Simulation summary

| Formula | Symmetry | System | Functional | Result |
|---|---|---|---|---|
| tetragonal PtLi<sub>2</sub>Cu<sub>4</sub> | I4/mmm | - | DFT (PBEsol) | frequency of the lowest Γ-point optical mode (negative values denote imaginary frequencies) 59.92 1/cm; 300 K lattice-scattering resistivity in the basal plane 7.034 micro-ohm cm; e-ph resistivity at 300 K (I ∥ c) 7.218 micro-ohm cm; λ 0.213; mean free path of electrons at 300 K 17.72 nm |
| tetragonal Ta<sub>8</sub>Co | I4/mmm | - | EAM (force field) | frequency of the lowest Γ-point optical mode (negative values denote imaginary frequencies) 52.26 1/cm |
| langasite-type Ca<sub>3</sub>Ga<sub>3</sub>Si<sub>2</sub>TaO<sub>14</sub> | - | - | r2SCAN+D3(BJ) | frequency of the lowest Γ-point optical mode (negative values denote imaginary frequencies) 46.01 1/cm; average high-frequency dielectric constant 3.282; static refractive index n(0) averaged over directions 1.812; linear birefringence (e-ray index minus o-ray index) 0.070 |
| trigonal Sr<sub>3</sub>Au<sub>2</sub>Mg<sub>2</sub>P<sub>4</sub> | P-3m1 | same cell size and shape as Sr<sub>3</sub>Ag<sub>2</sub>Mg<sub>2</sub>P<sub>4</sub> | DFT (r2SCAN) | frequency of the lowest Γ-point optical mode (negative values denote imaginary frequencies) 46.40 1/cm |
| Zr2SeS | Imma | - | DFT (r2SCAN) | frequency of the lowest Γ-point optical mode (negative values denote imaginary frequencies) 32.77 1/cm |
| hexagonal CoNiP | - | - | DFT (r2SCAN) | frequency of the lowest Γ-point optical mode (negative values denote imaginary frequencies) 22.52 1/cm |
| Sr2PtPd3 | R-3m | - | DFT (r2SCAN) | frequency of the lowest Γ-point optical mode (negative values denote imaginary frequencies) 78.51 1/cm |
| cubic ZrRhBi | F-43m | +2% (001) biaxial strain, out-of-plane dimension fixed | DFT (PBEsol) | frequency of the lowest Γ-point optical mode (negative values denote imaginary frequencies) 146.6 1/cm |
| trigonal Cs<sub>3</sub>H<sub>2</sub>F | P-3m1 | - | PET-MAD-S 1.6 (machine-learned potential) | frequency of the lowest Γ-point optical mode (negative values denote imaginary frequencies) 37.70 1/cm |
| MgCdTeS | Pm | - | PET-MAD-S 1.6 (machine-learned potential) | frequency of the lowest Γ-point optical mode (negative values denote imaginary frequencies) 27.89 1/cm |
| monoclinic Li<sub>2</sub>PbI<sub>4</sub> | C2/m | - | DFT (r2SCAN) | frequency of the lowest Γ-point optical mode (negative values denote imaginary frequencies) 27.57 1/cm; average high-frequency dielectric constant 4.134; static refractive index n(0) averaged over directions 2.033 |
| tetragonal GdSnAl<sub>3</sub> | I4mm | - | DFT (r2SCAN) | frequency of the lowest Γ-point optical mode (negative values denote imaginary frequencies) 74.79 1/cm |